Pb6S5 (space group C2/m)
functional: r2SCAN with spin-orbit coupling
signed inversion gap at the r2SCAN level (positive if normal, negative if inverted): -0.33 eV

hexagonal AgLiSe (space group #194)
functional: r2SCAN with spin-orbit coupling
signed inversion gap at the r2SCAN level (positive if normal, negative if inverted): 0.34 eV